Computed values

At the r²SCAN level, BaPd3Al2 (P6/mmm) shows an energy above the hull (EAH) of 19 meV per atom, an atomisation energy per atom of 4.39 eV/atom, a DOS(EF) of 0.26 per eV per atom, a γ_band of 3.72 mJ/(mol K²) and a mass per unit volume of 7.32 g/cm3.